Simulation summary

According to LDA, PtCd2SSe2 (P-3m1) has a density of states within about 0.2 eV of the Fermi energy of 0.299 states/eV per atom.

At the PBEsol level, Bi2RuAlO6 (R-3m) shows a density of states within about 0.2 eV of the Fermi energy of 0.321 states/eV per atom, a spin polarization P close to the Fermi level of -84.71 % and a highest spin magnetic moment among all atomic sites of 0.762 μ_B.

According to PBEsol, Cu3Au2Ca2 (C2/m) (-2.4% uniaxial strain parallel to [001]) has a density of states within about 0.2 eV of the Fermi energy of 0.325 states/eV per atom, a strain energy per atom of 2.468 meV/atom and a stress along the uniaxial loading direction (positive for tension) of -1.735 GPa.

According to MS1, BiTiPb2Se6 (R-3) (-3% biaxial (0001) strain at constant perpendicular cell length) has a density of states within about 0.2 eV of the Fermi energy of 0.465 states/eV per atom.

At the PBEsol level, Ir5CoAl4 (P4/mmm) shows a density of states within about 0.2 eV of the Fermi energy of 0.525 states/eV per atom, a spin polarization P close to the Fermi level of -58.71 % and a highest spin magnetic moment among all atomic sites of 1.970 μ_B.

At the rVV10 level, NbTaAl (P63/mmc) shows a density of states within about 0.2 eV of the Fermi energy of 0.705 states/eV per atom.

At the r2SCAN level, Al5PtCu4 (P4/mmm) shows a density of states within about 0.2 eV of the Fermi energy of 0.242 states/eV per atom.

At the r2SCAN level, RuTa5 (Cmmm) (+1.5% uniaxial strain parallel to [100]) shows a density of states within about 0.2 eV of the Fermi energy of 0.745 states/eV per atom, a strain energy per atom of 2.109 meV/atom and a stress along the uniaxial loading direction (positive for tension) of 3.050 GPa.

At the MGGAC level, In2ScSe4 (R-3m) shows a density of states within about 0.2 eV of the Fermi energy of 0.499 states/eV per atom.

At the r2SCAN level, MoSi2-type Ti2Pd (I4/mmm) (+1.5% biaxial strain in the (110) plane) shows a density of states within about 0.2 eV of the Fermi energy of 0.609 states/eV per atom, a Fermi-surface average of v_F of 4.331 10⁵ m/s, a strain energy per atom of 4.980 meV/atom and a direction-averaged in-plane stress σ_ip (positive for tension) of 3.247 GPa.

At the HSE06 level, PtNi2Ti (P4/mmm) (remark: doubtful: the average over energy may be far from the value at the Fermi level itself, and can even change the other way) shows a density of states within about 0.2 eV of the Fermi energy of 0.174 states/eV per atom.

According to BEEF-vdW, GaZnPdRh (P4mm) has a density of states within about 0.2 eV of the Fermi energy of 0.374 states/eV per atom, a Fermi-surface average of v_F of 5.360 10⁵ m/s, an isotropically averaged Drude plasma energy of 5.094 eV, an intraband plasma energy for polarisation parallel to the basal plane of 5.390 eV, a product of resistivity and electron mean free path, averaged over directions of 13.78 10⁻¹⁶ Ω m² and a (ρλ)_ab of 11.92 10⁻¹⁶ Ω m².

At the r2SCAN level, CaIn4Sb2 (R-3m) shows a density of states within about 0.2 eV of the Fermi energy of 0.546 states/eV per atom.

According to r2SCAN, bcc tungsten (-1.5% uniaxial strain parallel to [111]) has a density of states within about 0.2 eV of the Fermi energy of 0.389 states/eV per atom, a Fermi-surface average of v_F of 8.485 10⁵ m/s, a strain energy per atom of 5.459 meV/atom and a stress along the uniaxial loading direction (positive for tension) of -7.161 GPa.

According to TM, Ir2NbTiY (I-4m2) has a density of states within about 0.2 eV of the Fermi energy of 0.696 states/eV per atom.

According to AM05, InIr2Ge (P4/mmm) has a density of states within about 0.2 eV of the Fermi energy of 0.264 states/eV per atom and a Fermi-surface average of v_F of 7.626 10⁵ m/s.